Simulation summary

Calculations on Y2Pt3AlSi4 in P-4m2 with r²SCAN yield a worst-axis resistivity scaling figure of merit ρ0 × λ of 34.2 ×10⁻¹⁶ Ω m².